Calculations on BaLaO (#129) with HSE06 yield a volume of the unit cell (Z = 2) of 241.8 Å³ and a volume per atom of 40.29 Å³.
With PET-MAD-S 1.6 (machine-learned potential), we obtain for Ge2P3SbZn2 (#5) a volume of the unit cell of 349.3 Å³, a number of formula units Z of 2 and a volume per atom of 21.83 Å³.
With WC, we obtain for wurtzite AlAs (#186) a volume of the unit cell of 91.75 Å³ and a number of formula units Z of 2.
With r2SCAN+rVV10, we obtain for LiRbS (#129) a volume of the unit cell of 138.2 Å³ and a number of formula units Z of 2.
With PBEsol, we obtain for Mg2Pd2TeSeO12 (C2) a volume of the unit cell of 392.7 Å³, a number of atoms in the cell of 36 and a volume per atom of 10.91 Å³.
With PBEsol, we obtain for Au2Mg (#227) a volume of the unit cell of 452.3 Å³ and a number of formula units Z of 8.
With r²SCAN, we obtain for Co6Ge6U (#191) a volume of the unit cell of 173.7 Å³ and a number of atoms in the cell of 13.
With r²SCAN, we obtain for OSZr2 (#194) a volume of the unit cell (Z = 2) of 117.4 Å³.
Calculations on InNb2O8Sc (#3) with PBEsol yield a volume of the unit cell (Z = 1) of 141.6 Å³.
Calculations on TiCu2Al (P4/mmm) with MACE-MPA-0 (machine-learned potential) (remark: doubtful: it relaxed to a cell whose proportions differ from the given one's by over 8%) yield a volume of the unit cell of 54.72 Å³ and a number of atoms in the cell of 4.
Calculations on rock-salt SnTe with mBEEF yield a volume of the unit cell of 252.0 Å³, a number of formula units Z of 4 and a volume per atom of 31.51 Å³.
Calculations on rock-salt CaTe with PBEsol+D3(BJ) yield a volume of the unit cell (8 atoms) of 237.9 Å³.
With PBEsol, we obtain for B11 TiAg (P4/nmm) a volume of the unit cell (Z = 2) of 66.46 Å³ and a volume per atom of 16.61 Å³.
Calculations on BaLaRh2Si2 (#99) with r2SCAN+rVV10 yield a volume of the unit cell (Z = 1) of 150.7 Å³.
With r2SCAN+rVV10, we obtain for F6In3Tl (#123) a volume of the unit cell of 175.1 Å³, a number of atoms in the cell of 10 and a volume per atom of 17.51 Å³.
Calculations on AuCu2Sn (#119) with r²SCAN yield a volume of the unit cell of 125.7 Å³ and a number of formula units Z of 2.
With r²SCAN, we obtain for BaCa2MgO8Si2 (#147) a volume of the unit cell of 173.0 Å³ and a number of atoms in the cell of 14.
Calculations on Ag2ScF5 (Immm) with PET-MAD-S 1.6 (machine-learned potential) yield a volume of the unit cell (16 atoms) of 230.5 Å³.
With r2SCAN-L, we obtain for ordered Mg0.5Cd0.25Zn0.25O (#160) a volume of the unit cell (hexagonal axes, 24 atoms) of 249.7 Å³.
Calculations on NiAs-type BiNi with r2SCAN+rVV10 yield a volume of the unit cell (Z = 2) of 75.76 Å³.
Calculations on CdMgSSe (#160) with HSE06 yield a volume of the unit cell (hexagonal axes) of 309.2 Å³ and a number of formula units Z of 3.
With r²SCAN, we obtain for NiRhSe4 (#14) a volume of the unit cell (Z = 2) of 218.4 Å³ and a volume per atom of 18.20 Å³.
Calculations on MoSi2-type Hf2Cu (I4/mmm) with r²SCAN yield a volume of the unit cell (Z = 2) of 111.2 Å³.
With r²SCAN, we obtain for GaKTe2 (#122) a volume of the unit cell of 582.5 Å³ and a number of formula units Z of 4.